[r²SCAN] LaNbSi3 (P63/mmc): colour parameter L* = 76, redness (a*) = 0.00, colour coordinate b* = 0.00, C* = 0.00
[r²SCAN] AgAu8Ge2 (C2/m): colour parameter L* = 86, redness (a*) = 0.00, colour coordinate b* = 7, C* = 7